Calculated properties

optB86b-vdW run on rhombohedral GeAs2Te4 (R-3m) finished: density = 6.24 g/cc [lab value: density 6.26 g/cm³ (trigonal, X-ray density)]
DFT (r2SCAN) run on orthorhombic MnNiGe (Pnma) finished: density = 7.83 g/cc, cohesive energy of the solid = 4.24 eV/atom, DOS at the Fermi level = 0.45 per eV per atom
DFT-PBE run on ScTiAs (I4/mmm) finished: density = 5.16 g/cc, formation energy ΔE_cp relative to the most competing phases = -43 meV/atom, cohesive energy of the solid = 5.12 eV/atom, DOS at the Fermi level = 1.02 per eV per atom
r²SCAN+rVV10 run on monoclinic chlorine monofluoride (ClF) (P21/c) finished: density = 2.47 g/cc, formation energy ΔE_cp relative to the most competing phases = 72 meV/atom, cohesive energy of the solid = 1.59 eV/atom
r²SCAN+rVV10 run on rhombohedral RbLuO2 (R-3m) finished: density = 7.58 g/cc, formation energy ΔE_cp relative to the most competing phases = -116 meV/atom, cohesive energy of the solid = 5.80 eV/atom [lab value: density 7.6 g/cm³]
DFT-PBE run on tetragonal SmCo2Ge2 (I4/mmm) finished: density = 8.42 g/cc, DOS at the Fermi level = 0.65 per eV per atom
DFT (r2SCAN) run on orthorhombic VW2Ir4Ga (Pmm2) finished: density = 17.99 g/cc, formation energy ΔE_cp relative to the most competing phases = 101 meV/atom, cohesive energy of the solid = 6.82 eV/atom, DOS at the Fermi level = 0.68 per eV per atom
DFT (r2SCAN) run on tetragonal ScMn4Ga8 (I4/mmm) finished: density = 6.95 g/cc, formation energy ΔE_cp relative to the most competing phases = 58 meV/atom, cohesive energy of the solid = 3.30 eV/atom, DOS at the Fermi level = 0.46 per eV per atom
r²SCAN+rVV10 run on tetragonal LuSbO3 (P4/nmm) finished: density = 8.11 g/cc, cohesive energy of the solid = 5.86 eV/atom
r²SCAN+U run on monoclinic FeOsO4 (P2/c) finished: density = 7.18 g/cc
DFT (r2SCAN) run on Al2CrV2O11 (Cm) finished: density = 3.01 g/cc, formation energy ΔE_cp relative to the most competing phases = 17 meV/atom, cohesive energy of the solid = 5.75 eV/atom
DFT-PBE run on orthorhombic TaV2Al3B3 (Cmcm) finished: density = 6.31 g/cc, formation energy ΔE_cp relative to the most competing phases = 82 meV/atom, cohesive energy of the solid = 5.83 eV/atom, DOS at the Fermi level = 0.48 per eV per atom
DFT (r2SCAN) run on RbAlF4 (Pmmn) finished: density = 3.83 g/cc, formation energy ΔE_cp relative to the most competing phases = -20 meV/atom, cohesive energy of the solid = 4.96 eV/atom
DFT (r2SCAN) run on monoclinic Li9MgB9 (Cm) finished: density = 1.55 g/cc, formation energy ΔE_cp relative to the most competing phases = 31 meV/atom, cohesive energy of the solid = 3.96 eV/atom, DOS at the Fermi level = 0.16 per eV per atom
r²SCAN+U run on CuCo4O5 (P-1) finished: density = 6.45 g/cc, formation energy ΔE_cp relative to the most competing phases = 39 meV/atom
r²SCAN+U run on tetragonal TiTcO4 (I41md) finished: density = 5.38 g/cc, formation energy ΔE_cp relative to the most competing phases = 8 meV/atom